SnHgS2 [P3m1], +1.5% uniaxial strain along [11-20], other dimensions held
functional: PET-OMAD-S (machine-learned potential)
remark: doubtful: it relaxed to a cell whose proportions differ from the given one's by over 8%; without LO-TO splitting
top optical phonon: 336 cm-1

C [Fd-3m], Si on C's site next to interstitial H
functional: hybrid DFT (HSE06)
remark: Si_C–H_i(0) is lower with its parts further apart
binding energy (positive if they attract) (Si_C(0) + H_i(0) → Si_C–H_i(0)): -0.28 eV

Ag4GaTe5 [I4/m]
functional: r2SCAN+rVV10
field gradient Vzz (Ag): 1.99 ×10²¹ V/m²
field gradient's asymmetry (Ag): 0.10
field gradient Vzz (Ga): 3.73 ×10²¹ V/m²
field gradient's asymmetry (Ga): 0.00
quadrupole coupling size (Ga): 15.4 MHz
highest NQR line (Ga): 7.72 MHz

HgSiF6 [R-3], at the lattice parameters of HgGeF6
functional: DFT (PBEsol)
static permittivity: 7.2